First-principles data

In5NSb4 in I-4 by GGA-PBEsol → formation energy 0.02 eV per atom
dihafnium sulfide (Hf$_2$S) in #164 by r2SCAN+SOC (remark: doubtful: it includes the strain energy of another functional's geometry) → formation energy -1.15 eV per atom
ScAs3S6 in R3m by r2SCAN+D3(BJ) → formation energy -0.66 eV per atom
CoNiAl in I4mm by revTPSS → formation energy -0.28 eV per atom
LaTe$_2$S in #63 by r2SCAN+rVV10 → formation energy -1.50 eV per atom
LaSbS$_2$Br$_2$ in #14 by vdW-DF2 → formation energy -1.44 eV per atom
AgNi$_2$RuO$_6$ in #146 by r2SCAN+U → formation energy -0.92 eV per atom
Sr4SbAs2 in I-42d by r2SCAN+rVV10 → formation energy -1.27 eV per atom
Mg$_{12}$Zn$_2$In$_5$ in #12 by r²SCAN → formation energy -0.05 eV per atom
Li$_4$CuAgSb$_2$ in #51 by r2SCAN+rVV10 → formation energy -0.46 eV per atom
BaLaCoSe4 in I4mm by AM05 → formation energy -1.32 eV per atom
Li$_3$ClI$_2$ in #44 by PET-OMat-S (machine-learned potential) → formation energy -1.54 eV per atom
Na$_3$Mo(PO$_4$)$_2$ in #164 by r2SCAN+U → formation energy -2.40 eV per atom
vanadium dioxyfluoride (VO$_2$F) in #1 by r²SCAN → formation energy -2.61 eV per atom
TaV$_2$S$_5$Se in #156 by GGA-PBEsol (remark: doubtful: it includes the strain energy of another functional's geometry) → formation energy -1.00 eV per atom
La$_5$YMg$_2$ in #139 by r²SCAN → formation energy 0.01 eV per atom